Calculated properties

crystal & space group & functional & highest phonon frequency [cm-1] & highest longitudinal phonon frequency at gamma [cm-1] & mean phonon frequency [cm-1] & Debye temperature of the mean phonon frequency [K] & widest phonon gap [cm-1] & zero point energy [meV/atom] \\
\hline
monoclinic Ca$_3$Zr$_2$SnN$_6$ (calcium zirconium tin nitride) & C2/m & r2SCAN & 631 & 616 & 326 & 625 & 0 & 60.6 \\
tetragonal NiSi$_3$P$_4$ & I-42m & r2SCAN & 521 & 519 & 322 & 618 & 17 & 59.9 \\